First-principles data

| Crystal | Space group | Method | Result | expt. |
|---|---|---|---|---|
| Co4CuGa11 | P2/m | r²SCAN | energy above the convex hull 13 meV/atom; cohesive energy (E_coh) 3.56 eV atom⁻¹; total DOS at the Fermi energy 0.29 per eV per atom; Sommerfeld parameter γ from the bare DOS at E_F 10.9 mJ/(mol K²); density 7.32 g/cm^3 | - |
| Au2 Sb1 Sc1 | P4/mmm | r²SCAN | energy above the convex hull 129 meV/atom; cohesive energy (E_coh) 3.88 eV atom⁻¹; total DOS at the Fermi energy 0.41 per eV per atom; Sommerfeld parameter γ from the bare DOS at E_F 3.88 mJ/(mol K²); density 11.71 g/cm^3; SOC-corrected formation energy -0.525 eV atom⁻¹ | - |
| Mn1 Te2 | R-3m | r²SCAN+rVV10 | energy above the convex hull 12 meV/atom; cohesive energy (E_coh) 3.22 eV atom⁻¹; total DOS at the Fermi energy 0.45 per eV per atom; Sommerfeld parameter γ from the bare DOS at E_F 3.15 mJ/(mol K²); density 6.38 g/cm^3; SOC-corrected formation energy -0.402 eV atom⁻¹ | Mn1 Te2 (Pa-3): density 6.15 g/cm³ (from lattice constant), formation enthalpy -125.6 kJ/mol, or -0.4339 eV/atom |
| Mn2 Na2 Se6 V1 | C2/m | r²SCAN | energy above the convex hull 0.0 meV/atom; cohesive energy (E_coh) 3.56 eV atom⁻¹; total DOS at the Fermi energy 0.16 per eV per atom; Sommerfeld parameter γ from the bare DOS at E_F 4.2 mJ/(mol K²); density 4.57 g/cm^3 | - |
| Sc3Fe2Co7 | R-3m | r²SCAN | energy above the convex hull 42 meV/atom; cohesive energy (E_coh) 4.76 eV atom⁻¹; total DOS at the Fermi energy 0.61 per eV per atom; Sommerfeld parameter γ from the bare DOS at E_F 17.3 mJ/(mol K²); density 6.75 g/cm^3 | - |
| Au2 Pt1 Sr3 | Cmmm | r²SCAN | energy above the convex hull 66 meV/atom; cohesive energy (E_coh) 3.78 eV atom⁻¹; total DOS at the Fermi energy 0.55 per eV per atom; Sommerfeld parameter γ from the bare DOS at E_F 7.74 mJ/(mol K²); density 8.90 g/cm^3; SOC-corrected formation energy -0.759 eV atom⁻¹ | - |
| Ga2 Mg1 Pd1 Sr1 | Imm2 | r²SCAN | energy above the convex hull 77 meV/atom; cohesive energy (E_coh) 3.23 eV atom⁻¹; total DOS at the Fermi energy 0.51 per eV per atom; Sommerfeld parameter γ from the bare DOS at E_F 6.05 mJ/(mol K²); density 5.54 g/cm^3 | - |
| Ca8Mg2Ir | C2/m | r²SCAN | energy above the convex hull 62 meV/atom; cohesive energy (E_coh) 2.58 eV atom⁻¹; total DOS at the Fermi energy 0.89 per eV per atom; Sommerfeld parameter γ from the bare DOS at E_F 23.1 mJ/(mol K²); density 2.52 g/cm^3; SOC-corrected formation energy -0.095 eV atom⁻¹ | - |
| Cu1 Sn1 Zr1 | P63/mmc | r²SCAN | energy above the convex hull 20 meV/atom; cohesive energy (E_coh) 4.69 eV atom⁻¹; total DOS at the Fermi energy 0.33 per eV per atom; Sommerfeld parameter γ from the bare DOS at E_F 2.31 mJ/(mol K²); density 8.14 g/cm^3; SOC-corrected formation energy -0.413 eV atom⁻¹ | - |
| Al1 Co2 Nd2 | Immm | r²SCAN | energy above the convex hull 76 meV/atom; total DOS at the Fermi energy 0.56 per eV per atom; Sommerfeld parameter γ from the bare DOS at E_F 6.65 mJ/(mol K²); density 7.01 g/cm^3; net magnetisation without the 4f contribution 2.35 μB per formula unit | - |
| Co1 Rh1 Y2 Zn1 | Imm2 | r²SCAN | energy above the convex hull 54 meV/atom; cohesive energy (E_coh) 4.46 eV atom⁻¹; total DOS at the Fermi energy 0.48 per eV per atom; Sommerfeld parameter γ from the bare DOS at E_F 5.65 mJ/(mol K²); density 6.99 g/cm^3 | - |
| Au3 Ga5 La2 | Ibam | r²SCAN | energy above the convex hull 0.0 meV/atom; cohesive energy (E_coh) 3.99 eV atom⁻¹; total DOS at the Fermi energy 0.41 per eV per atom; Sommerfeld parameter γ from the bare DOS at E_F 9.7 mJ/(mol K²); density 9.83 g/cm^3; SOC-corrected formation energy -0.778 eV atom⁻¹ | - |